With r2SCAN, we obtain for Tm$_2$Rh$_3$In (#164) a unit cell volume (12 atoms) of 214.8 Å³ and a volume per atom of 17.90 Å³. Calculations on LaAgIn$_2$Al (#119) with r2SCAN yield a unit cell volume of 242.0 Å³ and a number of atoms in the cell of 10. Calculations on Re$_2$Mn$_2$C (#164) with r2SCAN yield a unit cell volume (5 atoms) of 59.90 Å³. With PET-OMat-S (machine-learned potential), we obtain for Ag$_2$GeSiS$_4$ (#42) a unit cell volume of 708.6 Å³ and a number of atoms in the cell of 32.